First-principles data

We ran r2SCAN+rVV10 on trigonal BiIn₃Te₂ in P3m1 and found that its volume is 36.5 Å³ per atom.
We ran r2SCAN+rVV10 on the Ta(110)/Ta₂O₅(110) interface and found that its spacing is 1.23 Å.
We ran DFT-r2SCAN on tetragonal Ge₃Nb₅(101) surface in I4/mcm and found that its surface energy is 1.94 J/m².
We ran Meep, on r2SCAN on hexagonal Co2Ge in P63/mmc and found that its wire-grid extinction ratio at 365 nm is 25.5 dB and its wire-grid transmittance at 365 nm is 65 %.